Co3 Rh3 W2 (No. 187) by r2SCAN => resistivity times mean free path along worst axis 19.3 ×10⁻¹⁶ Ω m²
Ge1 Sc6 Te5 (No. 12), neutral Te monovacancy (V_Te) by r2SCAN => change of the net moment by a vacancy 0.00 μB
Ge1 Hf1 Se1 (No. 129) by r2SCAN => states at Fermi level with spin-orbit coupling 0.10 per eV per atom
Sc2TiNi2 (Immm) by r2SCAN => electrons per atom (filled shells, Sc 3d) 1.8, band centre from the Fermi level (filled shells, Sc 3d) -1.78 eV, electrons per atom (filled shells, Ti 3d) 3.0, band centre from the Fermi level (filled shells, Ti 3d) -1.58 eV, electrons per atom (filled shells, Ni 3d) 8.8, band centre from the Fermi level (filled shells, Ni 3d) -2.49 eV
Gd2CoAl4Sn2 (I4/mmm) by r2SCAN => shear modulus 57 GPa, Young's modulus 140 GPa
Co1 Ni1 Sc3 Zn1 (No. 139) by HSE06 => calculated band gap 0.00 eV
Pm-3m RuAl(110) on R-3m KLaS2(10-14) by r²SCAN+rVV10 with HSE06 band edges (remark: this method failed a lab check: a barrier's change between two metals on one substrate) => electron barrier 0.98 eV, hole barrier 2.47 eV
Er3GaO (Pm-3m) by PBEsol => density of states within about 0.4 eV of the Fermi level 3.180 states/eV per atom, spin polarisation near the Fermi level -90.58 %, largest spin moment on one atom 2.403 μB
Mg3 Sb2 (No. 167) by r²SCAN+rVV10 => electrons per atom (filled shells, Sb 5s) 1.8, band centre from the valence band top (filled shells, Sb 5s) -9.23 eV, electrons per atom (filled shells, Sb 5p) 4.9, band centre from the valence band top (filled shells, Sb 5p) -2.27 eV
K2AgAs3Se6 (P21/c), As on Ag's site by HSE06 (remark: further charges may be stable) => transition level above valence band (+2/0) 0.75 eV, transition level below conduction band (+2/0) 1.39 eV
La4 N2 O1 (No. 166) by r²SCAN+rVV10 => unscreened plasma energy of free electrons 2.92 eV, least unscreened plasma energy over polarisations 1.90 eV, lowest plasmon 12.10 eV, plasmonic quality −ε1/ε2 at 633 nm 0.44, sunlight absorbed by an opaque piece 51 %, daylight through a 10 nm film 71 %
Sc5Si1.5Sn1.5 (No. 193), chemically disordered alloy by r2SCAN => volume 21.5 Å³/atom